Compound, Space group, Case, Method, Remark, Result
I12PtTb7, R-3, -, r²SCAN+rVV10, 4f levels left out, hull distance 6 meV per atom; ρ 6.44 g/cm^3; net magnetic moment excluding 4f moments 0.00 μB per formula unit; formation energy with SOC -1.495 eV per atom
YMgAlSe4, Imma, "V on Mg's site, in the growth that favours it most", r²SCAN+rVV10 with HSE06 band edges, further charges may be stable, E_form at the VBM (q = +3) -0.08 eV; E_form at the VBM (q = +2) -0.87 eV; E_form at the VBM (q = +1) -0.80 eV; E_form at the VBM (q = 0) 0.00 eV
Al2Cu4Sr3, C2/m, -, optB88-vdW, -, DOS within ~0.2 eV of EF 0.544 states/eV per atom
Cu6MgOF11, P1, -, r²SCAN+U, -, energy separation between the spin-up and spin-down valence band maxima 0.15 eV; opposite-spin conduction band edge above the CBM 0.09 eV
Ba2CrNpS6, C2/m, -, r2SCAN meta-GGA, -, separation of the two highest valence bands in the VBM spin channel 0.00 eV
AlIn2N3, R3, "neutral Al vacancy defect (Vac_Al) (site 2 of 2), calculated in a cell of 24 atoms", r2SCAN meta-GGA, -, average displacement of first-nearest-neighbor atoms away from the defect site 0.588 Å; maximum host-atom displacement Δr_max 1.005 Å
Ba2CaPt4Sb3, P-4m2, -, r²SCAN+rVV10, -, interband contribution to ε2 at 3 eV 9.7; interband contribution to ε2 at 5 eV 6.5
SrRu2Ge2, Fddd, -, r2SCAN meta-GGA, -, bulk resistivity times mean free path along the axis where the product is largest 124 ×10⁻¹⁶ Ω m²
Ge2PbSi5, Cm, at the lattice parameters of Sn2PbSi5, PET-MAD-S 1.6 (machine-learned potential), -, lowest optical-branch frequency at the BZ center (negative for an imaginary mode) 64.92 1/cm
In7GaP8, F-43m, "P vacancy, site 16e at 0.88 0.88 0.88", DD-RSH-CAM, -, charge-state transition level (+/0) referenced to the VBM 1.13 eV; charge-state transition level (+/0) under the CBM 0.33 eV; charge-state transition level (0/−) referenced to the VBM 1.17 eV; charge-state transition level (0/−) under the CBM 0.29 eV
SSe3Y4, Pm-3m, -, r2SCAN meta-GGA, -, Y 4d PDOS at EF (states/eV/Y atom) 0.81; Se 4p PDOS at EF (states/eV/Se atom) 0.077; S 3p PDOS at EF (states/eV/S atom) 0.082
Bi2Cd, C2/m, -, r²SCAN+rVV10, -, interband contribution to ε2 at 0.5 eV 138; interband contribution to ε2 at 0.75 eV 84; interband contribution to ε2 at 1 eV 62; interband contribution to ε2 at 1.25 eV 51; interband contribution to ε2 at 1.5 eV 38; interband contribution to ε2 at 2 eV 23
ScAgAu2Zn2, P-3m1, -, r2SCAN meta-GGA, -, Fermi-level DOS including spin-orbit effects 0.39 per eV per atom
O6Ra2SnZr, Fm-3m, "Rb-on-Ra substitution (Rb_Ra), 1 out of 8", r2SCAN meta-GGA, doubtful, cell spin magnetic moment 1 Bohr magnetons
K3TaF8, P63mc, -, r2SCAN meta-GGA, -, slope of Eg versus pressure -66.8 meV/GPa; theoretical slope of Eg versus the natural logarithm of volume 2.18 eV; theoretical hydrostatic deformation potential of the lowest direct gap (dE/d ln V) 2.20 eV; K 32.7 GPa
O6ScV2Zr, P1, -, r²SCAN+U, -, vibrational Helmholtz energy A_vib at 50 K 68 meV per atom; vibrational Helmholtz energy A_vib at 100 K 67 meV per atom; vibrational Helmholtz energy A_vib at 200 K 60 meV per atom; vibrational Helmholtz energy A_vib at 298 K 47 meV per atom; vibrational Helmholtz energy A_vib at 600 K -32 meV per atom; vibrational Helmholtz energy A_vib at 1000 K -191 meV per atom
AgCsS3Te, P21/c, 300 K, r²SCAN+rVV10, -, frequency at 50% cumulative lattice thermal conductivity for 100 nm grains 25 1/cm; frequency at 90% cumulative lattice thermal conductivity for 100 nm grains 77 1/cm
Mg2HgZnSe4, I-42m, holes, r²SCAN + SOC, -, Seebeck coefficient α for a doping density of 1e+18/cm³ at 900 K 719 μV/K; Seebeck coefficient α for a doping density of 1e+19/cm³ at 900 K 521 μV/K; Seebeck coefficient α for a doping density of 1e+20/cm³ at 900 K 326 μV/K; Seebeck coefficient α for a doping density of 1e+21/cm³ at 900 K 155 μV/K
AlGeNa, P4/nmm, -, HSE06 + SOC, -, intrinsic carrier conc. (T = 300 K) 1.4e+20 cm⁻³; intrinsic carrier conc. (T = 600 K) 1.8e+20 cm⁻³; intrinsic carrier conc. (T = 900 K) 2.3e+20 cm⁻³
Gd2Cl3 (gadolinium sesquichloride), C2/m, 300 K, r²SCAN+rVV10, -, frequency at 50% cumulative lattice thermal conductivity for 100 nm grains 55 1/cm; frequency at 90% cumulative lattice thermal conductivity for 100 nm grains 96 1/cm
AlMo2W, Ama2, "(100) facet, terminated by WMoAl over Mo", r2SCAN meta-GGA, -, work function φ 4.7 eV
Ge2LiNd, Pnma, -, r2SCAN meta-GGA, -, average net Bader charge per Li atom 0.85 e; average net Bader charge per Nd atom 1.46 e; average net Bader charge per Ge atom -1.15 e
corundum-type Mg4O9Ta2, P-3c1, Mg on the Ta site (Mg_Ta), r²SCAN with HSE06 band edges, further charges may be stable, ZPL (e⁻ capture at q = -2) 2.87 eV; Franck–Condon relaxation energy on electron trapping by the -2 charge state 1.18 eV; mean phonon energy ħω for electron capture at q = -2 63 meV; lower-bound Huang-Rhys factor for capture of an electron by the defect with charge -2 18.8; classical barrier for nonradiative electron capture in the -2 charge state 0.61 eV; peak emission energy Eem for electron capture at charge -2 (if radiative) 1.70 eV
I2NbSe2, C2/m, -, r²SCAN+rVV10, -, volume per atom 30 Å³ per atom
Al2MgTe4, P4/nbm, -, r2SCAN meta-GGA, -, directional harmonic mean hole mass ⟨1/mh*⟩⁻¹ 0.445 m_e
C6H18O6OsP3S6, C2/c, -, r²SCAN+rVV10, -, average net Bader charge per Os atom 0.88 e; average net Bader charge per H atom 0.06 e; average net Bader charge per C atom 0.41 e; average net Bader charge per P atom 2.66 e; average net Bader charge per O atom -1.36 e; average net Bader charge per S atom -0.71 e
AlPd2Sc, P63/mmc, -, r2SCAN meta-GGA, -, width of the energy range where the principal components of Re ε differ in sign 0.00 eV; mean imaginary part of the interband dielectric function from 800 to 2500 nm 28
MgNi5, Cmmm, -, r2SCAN meta-GGA, -, a-axis lattice constant 3.564 Å; cell parameter along the b axis 10.75 Å; c 3.547 Å; ρ 7.763 g/cm^3; average distance from each atom to its closest neighbor 2.458 Å
RbAlF4, I4/mcm, -, r²SCAN shifted to the HSE06 gap, -, real part of the refractive index at 589 nm with the electric field perpendicular to c 1.41; refractive index for 589 nm light polarised parallel to the c-axis 1.40
IrMoNbTi, F-43m, -, r2SCAN meta-GGA, -, DOS at the Fermi level 0.30 per eV per atom
CoFe3, Imma, -, r2SCAN meta-GGA, -, real permittivity ε′ at 633 nm -2.2; imaginary part of the dielectric function at 633 nm 19
C1b CoMnSb, -, -, r2SCAN meta-GGA, -, volume per atom 17 Å³ per atom